{"compound": "NiS2O6", "space_group": "R3, no. 146", "method": "r²SCAN+U+rVV10", "maximum local spin magnetic moment μ_spin within a sphere [μB]": 1.75}
{"compound": "SrRuF5", "space_group": "C2/c, no. 15", "method": "r2SCAN", "maximum local spin magnetic moment μ_spin within a sphere [μB]": 0.63, "average spin splitting within 1 eV below the valence band maximum [eV]": 0.003, "avg. spin splitting (CBM to CBM + 1 eV) [eV]": 0.015, "E(best non-AM order) − E(best AM order) [meV per magnetic atom]": -0.1}
{"compound": "Co3In4", "space_group": "R-3m, no. 166", "method": "r2SCAN", "maximum local spin magnetic moment μ_spin within a sphere [μB]": 1.40}
{"compound": "CrVSe3", "space_group": "P21/m, no. 11", "method": "r2SCAN", "maximum local spin magnetic moment μ_spin within a sphere [μB]": 2.87}
{"compound": "Bi2MnScO6", "space_group": "C2/c, no. 15", "method": "r²SCAN+U", "maximum local spin magnetic moment μ_spin within a sphere [μB]": 3.34, "E(best non-AM order) − E(best AM order) [meV per magnetic atom]": -3.2}
{"compound": "LiTc2Br8", "space_group": "P1, no. 1", "method": "r²SCAN+rVV10", "maximum local spin magnetic moment μ_spin within a sphere [μB]": 1.82}
{"compound": "MnPd6Zn3", "space_group": "P21/m, no. 11", "method": "r2SCAN", "maximum local spin magnetic moment μ_spin within a sphere [μB]": 4.21}
{"compound": "CuSO4", "space_group": "Pban", "experiment": "CuSO4 (CuSO4 type, Pnma): ordered moment 0.8 μB (for Cu, neutron diffraction)", "method": "r²SCAN+U+rVV10", "maximum local spin magnetic moment μ_spin within a sphere [μB]": 0.72}